First-principles data

InP1−xSbx (x = 0.4375)/InxAl1−xSb (x = 0.125) heterojunction, (110) orientation, at the in-plane lattice constant of In0.125Al0.875Sb; HSE06 + spin-orbit coupling; conduction band step from InP0.5625Sb0.4375 to In0.125Al0.875Sb 1.13 eV; valence band step from In0.125Al0.875Sb to InP0.5625Sb0.4375 -0.0358 eV; theoretical E_g(InP0.5625Sb0.4375) 0.402 eV; theoretical E_g(In0.125Al0.875Sb) 1.49 eV